At the r2SCAN shifted to the HSE06 gap level, ZnV2O6 (space group C2/c, #15) shows a direct absorption edge (α = 1 μm⁻¹) of 3.82 eV, a calculated onset energy in excess of the band gap Eg of 0.20 eV, a direct absorption edge (α = 10 μm⁻¹) of 3.94 eV, an absorption coefficient at 589 nm from direct transitions of 0.00 per μm and a theoretical maximum power conversion efficiency of a 0.5 μm thick solar cell from direct absorption of 0.3 %. According to r2SCAN with HSE06 band edges, N substituting for Te in Nb3Sb2Te5 (space group I-43m, #217) (Wyckoff 12d, x = 0.25, y = 0.5, z = 0) (remark: further charges may be stable) has a number of unpaired electrons in the 0 charge state of 1 and a number of unpaired electrons in the -1 charge state of 0.00.